{"formula": "Cmce Ga(111) on R-3m NaScO2(10-14)", "xc": "r2SCAN+rVV10 with HSE06 band edges", "remark": "this method failed a lab check: a barrier's change between two metals on one substrate", "φBn [eV]": 2.04, "φBp [eV]": 3.75}
{"formula": "NbRu2P12", "sg": "C2/c, monoclinic", "xc": "r²SCAN", "elastic tensor component C11 [GPa]": 265, "elastic tensor component C12 [GPa]": 73.2, "elastic tensor component C13 [GPa]": 86.3, "elastic tensor component C22 [GPa]": 329, "elastic tensor component C23 [GPa]": 50.3, "elastic tensor component C33 [GPa]": 295}
{"formula": "Gd2ScInO", "sg": "P4/mmm, tetragonal", "xc": "r²SCAN", "remark": "not the ground state", "heat of formation [eV atom⁻¹]": -1.56}
{"formula": "NbVMo2", "sg": "Fm-3m, cubic", "xc": "PBEsol", "near-Fermi-level density of states (DOS, window half-width ≈ 0.2 eV) [states/eV per atom]": 0.664, "Fermi-surface average of vF [10⁵ m/s]": 6.855, "isotropic shear modulus μ (Hill approximation) [GPa]": 82.54, "VRH-averaged elastic modulus E [GPa]": 221.7, "elastic constant C11 [GPa]": 399.9, "elastic constant C12 [GPa]": 152.6}
{"formula": "ZrNbC2", "sg": "R-3m, rhombohedral", "xc": "r²SCAN", "Drude plasma energy [eV]": 5.7, "root-mean-square Fermi velocity [×10⁶ m/s]": 0.70, "Fermi-level density of states g(EF) summed over spin [per eV per atom]": 0.30, "λ": 0.64, "transport e-ph coupling strength (λtr)": 0.78, "λtr-weighted median phonon energy [meV]": 26}
{"formula": "LaFe2C3", "sg": "Cmcm", "xc": "r²SCAN", "ρ × λ (worst axis) [×10⁻¹⁶ Ω m²]": 237}
{"formula": "Y5Pd2Al4", "sg": "Pbam, orthorhombic", "xc": "r²SCAN", "Pd-site Vzz [×10²¹ V/m²]": 15.7, "(Vxx − Vyy)/Vzz at the Pd site": 0.66, "magnitude of CQ(Pd) [MHz]": 250, "highest Pd NQR frequency [MHz]": 70.1}
{"formula": "Ta5WCo6", "sg": "Immm", "case": "on the lattice of Ta5WMo6", "xc": "r2SCAN+rVV10", "magnetization M [μ_B/atom]": 0.99}
{"formula": "Y2TaPt4Ga3", "sg": "P-4m2", "xc": "r²SCAN", "shortest Pt–Ga bond length [Å]": 2.46, "shortest Ta–Pt bond length [Å]": 2.59, "shortest Y–Ga bond length [Å]": 3.14}
{"formula": "HfTi2Mo2N5", "sg": "R3m, rhombohedral", "xc": "PBEsol+DMFT", "maximum PM-phase persistent d-shell moment [μB]": 0.174, "instantaneous d-shell moment (maximum over sites) [μB]": 1.680, "mass enhancement factor": 1.171}
{"formula": "Y2Pd5Ga", "sg": "I4mm", "xc": "r²SCAN", "interband imaginary permittivity ε″ at 0.5 eV": 70, "interband imaginary permittivity ε″ at 0.75 eV": 37, "interband imaginary permittivity ε″ at 1 eV": 31, "interband imaginary permittivity ε″ at 1.25 eV": 33, "interband imaginary permittivity ε″ at 1.5 eV": 30, "interband imaginary permittivity ε″ at 2 eV": 20}
{"formula": "Mg4TeSe3", "sg": "R3m, rhombohedral", "case": "at 300 K", "xc": "r2SCAN+rVV10", "a-axis lattice thermal conductivity [W/m·K]": 13, "b-axis lattice thermal conductivity [W/m·K]": 13, "lattice thermal conductivity along the c axis [W/m·K]": 8.4}
{"formula": "LaCdAsO", "sg": "P4/nmm, tetragonal", "xc": "r²SCAN", "electron DOS effective mass [m_e]": 0.59, "300 K effective density of conduction-band states NC [cm⁻³]": 1.1e+19, "energy difference between the first and second conduction bands [eV]": 0.00, "effective mass of holes [m_e]": 0.44, "m*_DOS,h [m_e]": 1.4, "300 K effective density of valence-band states NV [cm⁻³]": 4.3e+19}
{"formula": "Hf2Ni6Ga", "sg": "P-3m1", "xc": "r²SCAN", "bare Drude plasma energy [eV]": 3.52, "lowest unscreened intraband plasma energy over electric-field directions [eV]": 3.07, "lowest plasmon frequency [eV]": 15.23, "plasmonic FOM (−Re ε/Im ε) at 633 nm": 0.17, "solar absorptance at zero transmittance [%]": 38, "T_vis of a 10 nm film [%]": 19}
{"formula": "Ni3Rh3Zn", "sg": "R-3", "xc": "r²SCAN", "calculated energy gap [eV]": 0.00}
{"formula": "MgCd2S3", "sg": "Imm2, orthorhombic", "case": "at 300 K", "xc": "r²SCAN", "cutoff frequency for 50% of the phonon heat transport [1/cm]": 35, "cutoff frequency for 90% of the phonon heat transport [1/cm]": 95}
{"formula": "BaCaPBr", "sg": "R-3m", "xc": "PBEsol", "cell volume per atom [Å^3/atom]": 32.5}
{"formula": "RuIn4", "sg": "Im-3m", "xc": "r²SCAN", "optical reflectivity R at 450 nm [%]": 56, "optical reflectivity R at 550 nm [%]": 56, "optical reflectivity R at 633 nm [%]": 50, "optical reflectivity R at 650 nm [%]": 48}
{"formula": "CdZn2O3", "sg": "Cc", "xc": "r2SCAN + spin-orbit coupling", "remark": "The undoped crystal's own electrons and holes change the coefficient by 10 μV/K or more up to 10¹⁸ per cm³ at 600 K and up to 10¹⁹ at 900 K, and the second set's often at heavier doping and lower temperature too. Those values, of which some even have their sign reversed, hang on the gap, and on giving electrons and holes the same relaxation time. r2SCAN usually makes a gap too narrow. HSE06 gives these bands a gap of 1.72 eV", "undoped conductivity-to-relaxation-time ratio in the third most conductive principal direction at room temperature [×10¹⁸ per Ω m s]": 4.5e-05, "undoped conductivity-to-relaxation-time ratio in the third most conductive principal direction at 600 K [×10¹⁸ per Ω m s]": 0.031, "undoped conductivity-to-relaxation-time ratio in the third most conductive principal direction at 900 K [×10¹⁸ per Ω m s]": 0.34}
{"formula": "Ba2Pt3Si5", "sg": "Ibam, orthorhombic", "xc": "r²SCAN", "interband imaginary permittivity ε″ at 3 eV": 10, "interband imaginary permittivity ε″ at 5 eV": 7.6}
{"formula": "R-3m PdCoO2(0001) on P21/m V2O5(001)", "xc": "r2SCAN+rVV10", "minimum distance across the interface d_min [Å]": 1.93, "interfacial dipole [eV]": -2.46}
{"formula": "RhPd9Pt2", "sg": "P4/mmm", "xc": "r²SCAN", "incompressibility [GPa]": 199}
{"formula": "BaMg2(BO3)2", "sg": "P-1", "xc": "r2SCAN shifted to the HSE06 gap", "n(0)": 1.60, "high-frequency relative permittivity": 2.56, "optical constant n at 589 nm": 1.61, "long-wavelength refractive-index anisotropy": 0.049, "birefringence value (Δn) at λ = 589 nm": 0.051, "Abbe number Vd": 62}
{"formula": "ZrRu(100) contact to CaS(100)", "xc": "r2SCAN+rVV10 with HSE06 band edges", "remark": "this method failed a lab check: a barrier's change between two metals on one substrate", "φBn [eV]": 0.752, "φBp [eV]": 2.64}
{"formula": "YPdGa2Al", "sg": "I-4m2, tetragonal", "xc": "r²SCAN", "4d-projected local density of states at the Fermi level per eV per yttrium atom": 0.77, "4d-projected local density of states at the Fermi level per eV per palladium atom": 0.23, "4s-projected local density of states at the Fermi level per eV per gallium atom": 0.025, "4p-projected local density of states at the Fermi level per eV per gallium atom": 0.34, "3p-projected local density of states at the Fermi level per eV per aluminum atom": 0.19}
{"formula": "CaAuZnAl2", "sg": "I4mm", "xc": "r²SCAN", "interband imaginary permittivity ε″ at 3 eV": 11, "interband imaginary permittivity ε″ at 5 eV": 4.9}
{"formula": "Ca2CrVO7", "sg": "Cm, monoclinic", "xc": "r2SCAN+U and HSE06", "remark": "signs depend on the cell's orientation", "piezoelectric constant d31 [pC/N]": 0.9, "piezoelectric constant d32 [pC/N]": -1.0, "piezoelectric constant d33 [pC/N]": 0.0, "piezoelectric constant d35 [pC/N]": 0.4}
{"formula": "BaSr4Tl5", "sg": "P4/mmm, tetragonal", "xc": "r²SCAN", "mean Bader effective charge QB of Ba [e]": 1.15, "mean Bader effective charge QB of Sr [e]": 1.31, "mean Bader effective charge QB of Tl [e]": -1.28}
{"formula": "SrMn4Cm3O12", "sg": "Pm, monoclinic", "xc": "r2SCAN+U", "calculated energy gap [eV]": 0.00}
{"formula": "Cu2V3(P5TeO20)(PO4)", "sg": "P1, triclinic", "xc": "r2SCAN+U", "elastic tensor component C44 [GPa]": 47.0, "elastic tensor component C55 [GPa]": 46.9, "elastic tensor component C66 [GPa]": 60.3, "elastic tensor component C14 [GPa]": 3.1, "elastic tensor component C15 [GPa]": 24.5, "elastic tensor component C16 [GPa]": -1.9}
{"formula": "zinc gallium sulfide", "sg": "P-42m, tetragonal", "case": "H(i) center", "xc": "DD-RSH-CAM", "transition level (+1/-1) above Ev [eV]": 2.91, "transition level (+1/-1) below Ec [eV]": 0.84}
{"formula": "SnO(SO4)", "sg": "C2/c", "xc": "r²SCAN", "cv at 298 K [J/(g K)]": 0.494}